{"compound": "Tl2CO3", "space_group": "C2/m, No. 12", "method": "HSE", "calculated VBM–CBM gap [eV]": 3.60}
{"compound": "NiIrSr2O6", "space_group": "I4/m, No. 87", "system": "(100) facet, 8.2 Å film", "method": "GGA-PBEsol", "magnetic moment per atom [Bohr magnetons per atom]": 0.35}